## BaF7Fe2 (P2_1/c)
r2SCAN+U results
barium 5p occupation number per atom: 6.0
DOS-weighted average of E − E_VBM over occupied Ba 5p states: -12.09 eV
iron 3d occupation number per atom: 5.8
DOS-weighted average of E − E_VBM over occupied Fe 3d states: -5.48 eV
fluorine 2p occupation number per atom: 5.7
DOS-weighted average of E − E_VBM over occupied F 2p states: -5.18 eV

## Pca21 PtGeSe(010) on Pnnm RuAs2(101)
r2SCAN+rVV10 results
ideal work of separation (W_sep): 2.10 J m-2
shortest interatomic distance across the interface: 2.46 Å
interface dipole barrier: 0.41 eV